| formula | symmetry | functional | volume of the conventional unit cell [Å³] | number of formula units Z |
|---|---|---|---|---|
| Ta2VMn3 intermetallic | P6_3/mmc | PBEsol | 159.5 | 2 |